[CHGNet 0.3.0 (machine-learned potential)] PbWO5 (I4mm, #107): cell volume V (Z = 2) = 284.3 Å³
[TM] CdAlBr5 (Immm): cell volume V = 415.8 Å³, number of formula units Z = 2